Computed values

monoclinic Ni2PdZn8 intermetallic (C2/m, #12) by r²SCAN => color coordinate L* 79, CIE a* 1, b* coordinate in CIELAB colour space -2, CIELAB chroma C* 2
tetragonal CrNi14Ga intermetallic (P4/mmm, #123) by r²SCAN => principal component of the electric field gradient at the chromium site -0.35 ×10²¹ V/m², EFG asymmetry (Cr) 0.00, modulus of the chromium nuclear quadrupole coupling e²Qq/h 1.25 MHz, highest ν_NQR(Cr) 0.626 MHz, principal component of the electric field gradient at the gallium site 0.09 ×10²¹ V/m², EFG asymmetry (Ga) 0.00
monoclinic Li4CoPoO6 (C2, #5) by r2SCAN+U => m*_DOS (electrons) 0.79 m₀, N_c at room temperature 1.8e+19 per cm³, energy of the next same-spin conduction band above the lowest conduction band 0.49 eV, effective mass of a hole (m*_h) 3.0 m₀, density-of-states mass m_d* for holes 3.4 m₀, effective valence band density of states (300 K) 1.5e+20 per cm³
orthorhombic Ca2MgAsP (Cmc21, #36) by r²SCAN => C44 30.9 GPa, C55 42.4 GPa, C66 38.2 GPa